Simulation summary

With PBEsol, we obtain for Ho5NiPb3 in P63/mcm a cell volume V of 458.6 Å³ and a number of formula units Z of 2. With optB86b-vdW, we obtain for Ge2Se in Cmcm a cell volume (Z = 4) of 299.0 Å³ and a volume per atom of 24.92 Å³.